First-principles data

crystal	space group	system	method	remark	result	experiment
Fe3Li2SbO8	P63mc, no. 186	-	r²SCAN+U	-	n(Fe 3d) per atom summed over filled states 5.6; occupied Fe 3d band center relative to the valence band maximum -5.94 eV; n(Sb 5s) per atom summed over filled states 0.7; occupied Sb 5s band center relative to the valence band maximum -8.56 eV; n(Sb 5p) per atom summed over filled states 1.1; occupied Sb 5p band center relative to the valence band maximum -5.13 eV	-
chalcopyrite Ga2AsP	I-42d	Cr on Ga's site	r²SCAN with HSE06 band edges	-	zero-phonon line for electron capture in charge state 0 1.04 eV; reorganization energy for electron capture by the q = 0 defect 0.19 eV; average phonon energy for electron capture in charge state 0 24 meV; lower limit of the Huang-Rhys parameter for electron capture at q = 0 7.9; classical electron capture barrier for charge state 0 0.94 eV; E_em (radiative e⁻ capture, initial charge 0) 0.85 eV	-
Zn2P2O7	P-1	-	r²SCAN shifted to the HSE06 gap	-	refractive index for 589 nm light polarised at an angle of 24° to the a-axis 1.67; principal refractive index at 589 nm (axis inclined 43° to c) 1.69; refractive index at 589 nm in a direction 37° from the b axis 1.70	-
thiospinel Ti2CuS4	-	-	DFT-r2SCAN	-	CIE L* 69; a* coordinate in CIELAB color space -7; CIELAB b* 8; C*_ab 11	-
PdCoTiZr	P4mm, no. 99	-	r²SCAN + spin-orbit coupling	-	μ_orb of Co (spins ∥ a) 0.042 Bohr magnetons; μ_orb of Pd (spins ∥ a) 0.006 Bohr magnetons	-
Rb3Sb2Br9	P-3m1, no. 164	on the r2SCAN+rVV10 structure	r²SCAN with spin-orbit coupling	-	calculated VBM–CBM gap 1.87 eV	optical gap = 2.48 eV
PdLaBa2	P4/nmm, no. 129	-	DFT-r2SCAN	-	calculated VBM–CBM gap 0.00 eV	-
SnZn4O5	Iba2, no. 45	-	r²SCAN+rVV10	-	ΔH_f -1.61 eV atom⁻¹	-
ScMn2B4	Immm	-	DFT-r2SCAN	metallic, and in good metals electrons carry most of the heat	K/μ 1.04; longitudinal acoustic velocity 9.45 km s⁻¹; v_t 6.13 km s⁻¹; average sound velocity 6.73 km s⁻¹; characteristic Debye temperature Θ 957 K; κ_ph,min 2.8 W/(m K)	-
BaNiGe	P4/nmm	-	DFT-r2SCAN	-	crystallographic density D_x 5.282 g/cm3; mean NN distance 2.691 Å; cell parameter a 4.132 Å; unit-cell parameter c 9.895 Å; mean distance between the barium site and the 10 closest atoms 3.543 Å	-
HfSiO4	I41/amd	-	DFT-r2SCAN	-	bulk modulus K 237 GPa	-
glassy Hf23.8Al8.3Mg4O64	-	-	r²SCAN+rVV10	a learned potential made the glass; this method failed its lab check; its conductivities tend to be low	Allen–Feldman thermal conductivity κ_AF at 300 K 0.871 W/(m K); thermal diffusivity (300 K) 0.336 mm²/s	-
GaS	P-6m2	holes	r²SCAN + spin-orbit coupling	-	thermoelectric power at 300 K and a carrier density of 1e+18 cm⁻³ 498 μV K⁻¹; thermoelectric power at 300 K and a carrier density of 1e+19 cm⁻³ 302 μV K⁻¹; thermoelectric power at 300 K and a carrier density of 1e+20 cm⁻³ 123 μV K⁻¹	-
ZnMgO2	Pmc21, no. 26	O-site Cl, site 2a at 0 0.16 0.62	DFT-HSE06	further charges may be stable	transition level ε(+/0) measured from the VBM 3.77 eV; transition level ε(+/0) measured down from the CBM 0.08 eV	-
Mn2Ba2S5	C2/m, no. 12	-	DFT-r2SCAN	-	effective hole mass 19° away from the [101] direction 0.27 m0; hole eff. mass (b direction) 1.2 m0; effective hole mass 8° away from the [10−1] direction 4.5 m0	-
AuCoBa2N	P4/mmm, no. 123	-	DFT-r2SCAN	without LO-TO splitting	highest optical phonon frequency at Γ 765 1/cm	-